Simulation summary

crystal; space group; theory; result
Cs3SrPtBi; Pmn21; r²SCAN; cell volume (Z = 2) 524.3 Å³
Zr2Nb2B3; C2/m; HISS; "cell volume 209.1 Å³; number of atoms in the cell 14"
NiCu4In; P6/mmm; HSE06; cell volume (Z = 1) 79.59 Å³
CaAgGa3; I-4m2; PET-OMat-S (machine-learned potential); "cell volume 205.8 Å³; number of formula units Z 2"
delafossite ScCuO2; R-3m; PBEsol; "cell volume (hexagonal axes, Z = 3) 150.1 Å³; volume per atom 12.51 Å³"
VP2O7; P21; SevenNet-0 (machine-learned potential); cell volume (20 atoms) 265.4 Å³
RaTiSi2O7; P-1; r²SCAN; "cell volume 303.6 Å³; number of formula units Z 2"
fcc metallic lead; -; PET-OMat-S (machine-learned potential); cell volume (4 atoms) 130.0 Å³